HSE06+SOC predicts that electrons as charge carriers in wurtzite-derived CdGeN2 has a Seebeck coefficient (1e+18 cm⁻³ doping, 600 K) of -367 μV K⁻¹, a Seebeck coefficient (1e+19 cm⁻³ doping, 600 K) of -182 μV K⁻¹ and a Seebeck coefficient (1e+20 cm⁻³ doping, 600 K) of -57 μV K⁻¹.

HSE06+SOC predicts that hole transport in Na2Sb2(C2O4)F6 (C2/c, No. 15) has a max. power factor/τ (T = 300 K) of 7.0 ×10¹⁰ W/(m K² s), a max. power factor/τ (T = 600 K) of 14 ×10¹⁰ W/(m K² s) and a max. power factor/τ (T = 900 K) of 18 ×10¹⁰ W/(m K² s).

HSE06 gives Al on Zn's site in Mg3ZnSe4 (P-43m) a trap level E_t − E_v (+/0) of 3.20 eV and a trap depth E_c − E_t (+/0) of 0.05 eV.

r²SCAN predicts that Cs2LiGa3F12 (R-3m, No. 166) has an E_hull of 0.0 meV/atom, a cohesive energy per atom of 4.27 eV/atom and a mass density of 4.43 g/cm^3.

HSE06+BSE predicts that Xe (P63/mmc) has a binding energy of the lowest Q = 0 exciton of 1.591 eV, a lowest dipole-allowed exciton energy of 5.789 eV, a lowest photon energy hν with α ≥ 10 μm⁻¹ of 5.566 eV, a power reflection coefficient at 589 nm of 5.367 % and a n at 589 nm of 1.603. Experiment gives Xe (fcc, Fm-3m) an exciton binding energy of 1.02 eV (Wannier series Rydberg, fitted for n >= 2). Experiment gives Xe (solid, Fm-3m) a refractive index of 1.49 (at 488 nm, 60 K).

r²SCAN predicts that Sc2Fe3Sn (P63/mmc, No. 194) has a mean atoms-in-molecules (AIM) basin volume for Sc of 11.7 Å³, a mean atoms-in-molecules (AIM) basin volume for Fe of 17.2 Å³ and a mean atoms-in-molecules (AIM) basin volume for Sn of 23.9 Å³.

r²SCAN+rVV10 gives K3Tl3PbBr8 (R-3m, No. 166) a formation energy from the elements of -1.36 eV/atom.

r²SCAN+U predicts that Mn15Si17O48 (P1, No. 1) has an average volume per atom of 11.6 A^3/atom.

GAM predicts that IrNi6 (R-3m, No. 166) has a magnetic moment per atom of 0.71 Bohr magnetons per atom.

HSE06 gives a Cr-for-Ge substitution in stannite Cu2ZnGeS4 (I-42m, No. 121) (1 out of 5) a theoretical widest gap in the density of states around E_F of 1.199 eV, a theoretical occupied-unoccupied gap of 1.199 eV, a cell spin magnetic moment of 2 μ_B and a max. atomic spin moment m_s of 2.412 μ_B. Experimentally, undoped Cu2ZnGeS4 (stannite, I-42m) has a band gap of 2.25 eV (300 K, direct).

r²SCAN+SOC predicts that MoFe5Pt6 (Immm, No. 71) has a dimensionless magnetic hardness (κ) of 0.97, a theoretical limit of the magnetic energy product (BH)_max of 236 kJ/m³ and a magnetization due to electron spin of 1.09 T.

r²SCAN+rVV10 with HSE06 band edges gives a La-for-Hg substitution in HgIn4As4Se (R3m, No. 160) (at the allowed chemical potentials that minimize its formation energy) a defect formation enthalpy with the Fermi energy at midgap of 1.35 eV.